Computed values

Q: What does TASK give for C8H32B6CrO2 (P21/c, #14) (at 6 GPa) (remark: not the ground state; doubtful: the run may have ended in a false, metastable or unconverged electronic or spin state)?
A: The mean electron effective mass is 5.75 m_e.